Computed values

Crystal & Symmetry & Theory & Result \\
\hline
tetragonal SnGaZn2Ba & #107 & r2SCAN meta-GGA & d_NN(Zn–Ga) 2.63 angstrom; d_NN(Zn–Sn) 2.77 angstrom; d_NN(Ba–Zn) 3.49 angstrom \\
orthorhombic SnAgSr & #62 & r2SCAN meta-GGA & d_NN(Ag–Sn) 2.84 angstrom; d_NN(Sr–Ag) 3.36 angstrom \\